| Formula | Space group | System | observed | Functional | Remark | Result |
|---|---|---|---|---|---|---|
| TaLi7O6 | R3, no. 146 | -1.5% isotropic strain within the (11-20) plane | - | HSE06+BSE | - | binding energy of the lowest direct exciton 1.878 eV; energy of the lowest bright exciton 4.852 eV; refractive index at 589 nm with excitons 1.953 |
| TiMgO3 | R32, no. 155 | R32 configuration, 75% heteroatomic pairs | TiMgO3 (geikielite (hexagonal), R-3): refractive index = 2.19 (mean index) | HSE06+BSE | - | binding energy of the lowest direct exciton 0.723 eV; energy of the lowest bright exciton 3.735 eV; refractive index at 589 nm with excitons 2.321 |
| TiN2O6F2 | P-3m1 | - | - | G0W0+BSE | - | binding energy of the lowest direct exciton 0.708 eV |
| LuSc3O6 | R-3 | - | - | HSE06+BSE | doubtful | binding energy of the lowest direct exciton 0.558 eV; energy of the lowest bright exciton 5.358 eV; refractive index at 589 nm with excitons 2.088 |
| K2CdZrO4 | I-4 | - | - | G0W0+BSE | - | binding energy of the lowest direct exciton 0.827 eV; energy of the lowest bright exciton 4.476 eV; refractive index at 589 nm with excitons 1.833 |
| CaB4O7 | Cmcm, no. 63 | +1.2% isotropic strain within the (001) plane | - | HSE06+BSE | - | binding energy of the lowest direct exciton 1.034 eV; refractive index at 589 nm with excitons 1.779 |
| ScAgS2O8 | C2/m | - | - | HSE06+BSE | - | binding energy of the lowest direct exciton 1.731 eV; reflectance at 589 nm 7.310 %; refractive index at 589 nm 1.741 |
| Ti4MgCaO10 | Amm2, no. 38 | - | - | HSE06+BSE | - | binding energy of the lowest direct exciton 1.343 eV; energy of the lowest bright exciton 4.013 eV; refractive index at 589 nm with excitons 1.980 |